Simulation summary

Q: What does r²SCAN give for Mg4Pt3Au (001) (P4/mmm) (top layer a half-occupied layer of Au, then Mg)?
A: The Au surface-atom displacement along the outward normal, referenced to the slab center is -0.15 angstrom.

Task: estimate the G₀W₀@r2SCAN (with r2SCAN's spin-orbit coupling added) result for Al2Sn2O7 (C2/c).
Answer: calculated spin-orbit-corrected G0W0 minimum direct gap 4.98 eV and smallest vertical gap minus band gap by single-shot GW including spin-orbit effects 0.00 eV

Task: estimate the PBEsol, with HSE06's band energies result for Zn3BeTe4 (I-42m) (carriers: both).
Answer: momentum scattering time of holes 43 fs, magnitude of the Seebeck coefficient at a hole concentration of 10¹⁸ cm⁻³ in that model 410 μV K⁻¹, acoustic-phonon share of the inverse hole mobility 1/μh (nearest 5%) 10 %, density of states effective mass m*d of holes from HSE06 bands 0.58 m0 and ambipolar mobility 246.9 cm²/(V s)

Task: estimate the r2SCAN+rVV10 result for FeAs2O (Pmc2_1).
Answer: net spin moment 0.00 Bohr magnetons per atom